First-principles data

Q: What does r2SCAN+rVV10 give for C10H19Br2N3 (P21)?
A: The stiffness matrix element C44 is 9.0 GPa, the stiffness matrix element C55 is 4.5 GPa, the stiffness matrix element C66 is 4.2 GPa, the stiffness matrix element C15 is 1.6 GPa, the stiffness matrix element C25 is -2.2 GPa and the stiffness matrix element C35 is 2.6 GPa.

Task: estimate the r2SCAN meta-GGA result for SnRhZnS4 (Imma, No. 74).
Answer: stiffness matrix element C44 43.2 GPa, stiffness matrix element C55 45.9 GPa and stiffness matrix element C66 16.3 GPa

Task: estimate the r2SCAN+rVV10 result for C8H14N4OS (P-1, No. 2).
Answer: stiffness matrix element C45 -0.1 GPa, stiffness matrix element C46 0.1 GPa and stiffness matrix element C56 2.4 GPa

Q: What does r2SCAN meta-GGA give for Al8Sc3La (R3m, No. 160)?
A: The stiffness matrix element C11 is 167 GPa, the stiffness matrix element C12 is 44.8 GPa, the stiffness matrix element C13 is 48.8 GPa, the stiffness matrix element C33 is 151 GPa, the stiffness matrix element C44 is 69.2 GPa and the stiffness matrix element C14 is 4.3 GPa.

Q: What does r2SCAN+U give for WFeZn2O6 (P1, No. 1)?
A: The stiffness matrix element C11 is 276 GPa, the stiffness matrix element C12 is 136 GPa, the stiffness matrix element C13 is 108 GPa, the stiffness matrix element C22 is 240 GPa, the stiffness matrix element C23 is 101 GPa and the stiffness matrix element C33 is 229 GPa.

Task: estimate the r2SCAN+rVV10 result for In2ScKCl6 (R-3, No. 148).
Answer: stiffness matrix element C11 29.1 GPa, stiffness matrix element C12 14.9 GPa, stiffness matrix element C13 11.1 GPa, stiffness matrix element C33 19.1 GPa, stiffness matrix element C44 8.4 GPa and stiffness matrix element C14 -2.3 GPa

Q: What does r2SCAN meta-GGA give for AlMgLa3SrO8 (Amm2, No. 38)?
A: The stiffness matrix element C11 is 275 GPa, the stiffness matrix element C12 is 79.8 GPa, the stiffness matrix element C13 is 110 GPa, the stiffness matrix element C22 is 265 GPa, the stiffness matrix element C23 is 101 GPa and the stiffness matrix element C33 is 263 GPa.

Task: estimate the r2SCAN meta-GGA result for Al3AuRh2Zr3 (P-62m, No. 189).
Answer: stiffness matrix element C11 251 GPa, stiffness matrix element C12 101 GPa, stiffness matrix element C13 123 GPa, stiffness matrix element C33 197 GPa and stiffness matrix element C44 86.4 GPa